Computed values

Q: What does DFT-r2SCAN give for AlGaAg2S4 in I-4?
A: The max. polar LO freq. is 464 cm^-1.

Task: estimate the r2SCAN+U and HSE06 result for γII-dilithium manganese silicate.
Answer: max. polar LO freq. 1009 cm^-1

Task: estimate the DFT-r2SCAN result for Al2SiS in I-42d.
Answer: max. polar LO freq. 501 cm^-1

Task: estimate the r2SCAN and r2SCAN+rVV10 result for GeSbF5 in P1.
Answer: max. polar LO freq. 613 cm^-1